Simulation summary

MoBr3 (molybdenum bromide) [P6_3/mcm] / Boltzmann equation in r2SCAN+U+rVV10 (remark: without scattering by spins) / lattice thermal conductivity in its worst direction at 300 K by the Boltzmann equation in r2SCAN+U: 0.56 W/(m K) / ratio of the best direction's lattice thermal conductivity to the worst's at 300 K by the Boltzmann equation in r2SCAN+U: 19.23 / mean lattice thermal conductivity in r2SCAN+U with dispersion forces at 300 K: 3.99 W/(m K)
Hf2TaGe6 (hafnium tantalum germanide) [C222] / DFT (r2SCAN) / formation energy: -0.4 eV/atom
In3Te2Se [I4/mmm] / r2SCAN+rVV10 / computed band gap with spin-orbit coupling: 0.00 eV
TlInGe2Br8 [P-1] / r2SCAN+rVV10 / field gradient Vzz (Tl): -11.0 ×10²¹ V/m² / field gradient's asymmetry (Tl): 0.42 / field gradient Vzz (In): -11.2 ×10²¹ V/m² / field gradient's asymmetry (In): 0.13 / quadrupole coupling size (In): 210 MHz / highest NQR line (In): 34.9 MHz
palmierite-type Ba3Nb2O8 [R-3m] / SG4 / hole mass (harmonic mean over directions): 1.571 m_e
BaSmCuS3 (barium samarium copper sulfide) [Cmcm] / DFT (r2SCAN) / field gradient Vzz (Ba): 2.72 ×10²¹ V/m² / field gradient's asymmetry (Ba): 0.56 / quadrupole coupling size (Ba): 15.5 MHz / highest NQR line (Ba): 8.16 MHz / field gradient Vzz (Cu): -1.49 ×10²¹ V/m² / field gradient's asymmetry (Cu): 0.54
CdBe3S2Te2 [Pm] / DFT (PBEsol) / lowest optical phonon at the zone centre (negative if imaginary): 56.16 cm⁻¹ / mean electronic relative permittivity: 6.838 / long-wavelength refractive index (mean over directions): 2.615
SrTiSiO5 [C2/c], p-type transport / r2SCAN + spin-orbit coupling / Seebeck coefficient at 900 K (doping 1e+18 per cm³): 846 μV/K / Seebeck coefficient at 900 K (doping 1e+19 per cm³): 648 μV/K / Seebeck coefficient at 900 K (doping 1e+20 per cm³): 450 μV/K / Seebeck coefficient at 900 K (doping 1e+21 per cm³): 254 μV/K